With r2SCAN+rVV10, we obtain for GdYH2I4 (P-6m2) a unit cell volume (8 atoms) of 214.4 Å³. With r2SCAN-L, we obtain for TaRh (P4/nmm) a conventional cell volume (4 atoms) of 65.02 Å³. With r2SCAN+SOC, we obtain for Ta3Si5Ge (C2) a unit cell volume (Z = 2) of 263.9 Å³. With r2SCAN+rVV10, we obtain for Pd12In3Sn (P4/mmm) a conventional cell volume (16 atoms) of 252.5 Å³.